First-principles data

Calculations on BiFS (space group No. 62) with r2SCAN+rVV10 yield an elastic constant (C11) of 108 GPa, an elastic constant (C12) of 55.6 GPa, an elastic constant (C13) of 31.5 GPa, an elastic constant (C22) of 142 GPa, an elastic constant (C23) of 20.9 GPa and an elastic constant (C33) of 52.2 GPa.

With r2SCAN shifted to the HSE06 gap, we obtain for KO8P2Te (space group No. 147) a refractive index at long wavelengths of 1.82, an electronic permittivity of 3.30, a refractive index at 589 nm of 1.91, a birefringence at long wavelengths of 0.127, a birefringence at 589 nm of 0.203 and an onset of direct absorption at 1 per μm of 2.96 eV.

Calculations on FeRh4Ir (space group Pmmm) with r2SCAN yield an elastic constant (C44) of 147 GPa, an elastic constant (C55) of 69.0 GPa and an elastic constant (C66) of 184 GPa.

Calculations on amorphous (La2O3)0.45(Bi2O3)0.351(HfO2)0.198 with r2SCAN+rVV10 (remark: a learned potential made the glass) yield an electronic dielectric constant of 4.72 and a static dielectric constant of 25.8.

Calculations on AgS3SrY (space group No. 62) with r2SCAN yield an electron density of states mass of 1.5 m_e, an effective density of conduction states at 300 K of 4.7e+19 per cm³, a distance to the next conduction band of 0.00 eV, a hole mass of 1.1 m_e, a hole density of states mass of 1.4 m_e and an effective density of valence states at 300 K of 4e+19 per cm³.

With r2SCAN+rVV10, we obtain for a hexagonal tantalum diboride (10-12)/hexagonal AuSn (10-11) stack a work of separation of 2.87 J/m² and a shortest distance across of 2.16 Å.

With HSE06+SOC, we obtain for hole-type charge carriers in Ca3O6Se (space group No. 148) a Seebeck coefficient at 600 K (doping 1e+18 per cm³) of 818 μV/K, a Seebeck coefficient at 600 K (doping 1e+19 per cm³) of 620 μV/K, a Seebeck coefficient at 600 K (doping 1e+20 per cm³) of 422 μV/K and a Seebeck coefficient at 600 K (doping 1e+21 per cm³) of 225 μV/K.

Calculations on CoIr2Si (space group No. 63) with r2SCAN+SOC yield an orbital moments (spins along c, Co) of 0.086 μB.

Calculations on Cs2S3 (space group No. 36) with r2SCAN+rVV10 and r2SCAN yield an electron Frohlich coupling of 3.21, an electron polaron binding of 55 meV, an electron polaron mass of 1.6 m_e, a hole Frohlich coupling of 6.84 and a mean longitudinal polar phonon of 16 meV.

With r2SCAN, we obtain for As4Ge3 (space group No. 215) an elastic constant (C11) of 91.4 GPa, an elastic constant (C12) of 37.5 GPa and an elastic constant (C44) of 43.0 GPa.

With r2SCAN, we obtain for Li2Si (space group No. 166) an interband ε2 (0.5 eV) of 0.04, an interband ε2 (0.75 eV) of 9.2, an interband ε2 (1 eV) of 8.6, an interband ε2 (1.25 eV) of 6.2, an interband ε2 (1.5 eV) of 7.3 and an interband ε2 (2 eV) of 2.4.

With HISS+SOC, we obtain for GaN7Sc6 (space group No. 139) a computed widest gap near the Fermi level of 1.611 eV and a computed gap between filled and empty levels of 1.611 eV.

With r2SCAN, we obtain for Na2Ba6Si4O15 (space group P21/c) a mean Bader charge (Na) of 0.88 e, a mean Bader charge (Ba) of 1.61 e, a mean Bader charge (Si) of 3.29 e and a mean Bader charge (O) of -1.64 e.

Calculations on Hf3N2Ta (space group No. 63) with r2SCAN yield a formation energy of -1.26 eV/atom.

With r2SCAN, we obtain for Ca3La12N15Ni5 (space group No. 3) a formation energy of -1.23 eV/atom.

With r2SCAN, we obtain for AsCu3O4 (space group No. 215) a field gradient's asymmetry (O) of 0.00, a quadrupole coupling size (O) of 7.40 MHz and a highest NQR line (O) of 2.22 MHz.

Calculations on Cd6TiO8 (space group Fm-3m) with HSE06 yield an electron effective mass of 0.24 m_e.

Calculations on Bi2Pd3S2 (space group No. 199) with r2SCAN yield a phonon energy below which half of the resistivity at 77 K lies of 6.3 meV.

Calculations on a (101)-oriented Ca4N4Ti surface (space group No. 2) (outermost layer Ca, subsurface CaN) with r2SCAN yield a surface energy of 1.11 J/m2.

Calculations on Au14InZn (space group No. 123) with r2SCAN yield an electrons per atom (filled shells, In 5p) of 2.6 and a band centre from the Fermi level (filled shells, In 5p) of -4.46 eV.

Calculations on F12SrTl4Zn3 (space group No. 229) with r2SCAN yield an electrons per atom (filled shells, F 2p) of 5.7 and a band centre from the valence band top (filled shells, F 2p) of -2.43 eV.

With HSE06+SOC, we obtain for MgSe0.9375Te0.0625/ZnSe0.3125Te0.6875 on MgSe0.9375Te0.0625(001) an electron barrier from the first layer into the second of -0.046 eV, a hole barrier from the first layer into the second of -1.315 eV, a computed first layer's gap of 3.214 eV and a computed second layer's gap of 1.853 eV.

With HSE06, we obtain for FO5V3 (space group No. 10) a computed band gap of 1.34 eV.

With r2SCAN+rVV10, we obtain for Au2SnBi (space group R3m) a plasma frequency of 7.19 eV, a rms Fermi velocity of 10.6 ×10⁵ m/s, a resistivity times mean free path of 10.5 ×10⁻¹⁶ Ω m², a lowest plasma frequency of 6.85 eV, a highest plasma frequency of 7.81 eV and a resistivity times mean free path along best axis of 8.98 ×10⁻¹⁶ Ω m².